| Formula | Space group | Functional | r2SCAN band gap without spin-orbit coupling [eV] |
|---|---|---|---|
| C4H6N7NaO2 | P21/c | r2SCAN | 4.13 |
| TlIn2Br3 | #11 | r2SCAN | 1.84 |